Computed values

[r2SCAN meta-GGA] orthorhombic Pd3RuAs2 (space group Ibam, #72): stiffness matrix element C11 = 216 GPa, stiffness matrix element C12 = 109 GPa, stiffness matrix element C13 = 84.9 GPa, stiffness matrix element C22 = 279 GPa, stiffness matrix element C23 = 120 GPa, stiffness matrix element C33 = 221 GPa
[r2SCAN meta-GGA] triclinic ZrMg4N4 (space group P-1, #2): stiffness matrix element C45 = 22.4 GPa, stiffness matrix element C46 = 5.0 GPa, stiffness matrix element C56 = 0.0 GPa
[r2SCAN meta-GGA] orthorhombic Ag2SrSiS4 (space group I222, #23): stiffness matrix element C44 = 21.8 GPa, stiffness matrix element C55 = 21.5 GPa, stiffness matrix element C66 = 21.0 GPa
[r²SCAN+rVV10] BiGeTe3 (space group C2/m): stiffness matrix element C11 = 52.6 GPa, stiffness matrix element C12 = 29.0 GPa, stiffness matrix element C13 = 2.6 GPa, stiffness matrix element C22 = 69.2 GPa, stiffness matrix element C23 = 0.9 GPa, stiffness matrix element C33 = 93.0 GPa
[r2SCAN meta-GGA] BaPdF5 (space group P-1): stiffness matrix element C24 = -5.1 GPa, stiffness matrix element C25 = 0.5 GPa, stiffness matrix element C26 = 2.2 GPa, stiffness matrix element C34 = -6.3 GPa, stiffness matrix element C35 = -1.4 GPa, stiffness matrix element C36 = -5.9 GPa
[r²SCAN+rVV10] triclinic C6H15NO2 (space group P-1, #2): stiffness matrix element C11 = 22.6 GPa, stiffness matrix element C12 = 8.6 GPa, stiffness matrix element C13 = 12.8 GPa, stiffness matrix element C22 = 15.0 GPa, stiffness matrix element C23 = 8.3 GPa, stiffness matrix element C33 = 18.3 GPa
[r²SCAN+rVV10] monoclinic VAgTl2S4 (space group C2/c, #15): stiffness matrix element C46 = -3.2 GPa
[r2SCAN meta-GGA] orthorhombic Cu2RhCa2 (space group Immm, #71): stiffness matrix element C11 = 137 GPa, stiffness matrix element C12 = 75.7 GPa, stiffness matrix element C13 = 32.3 GPa, stiffness matrix element C22 = 123 GPa, stiffness matrix element C23 = 38.4 GPa, stiffness matrix element C33 = 97.7 GPa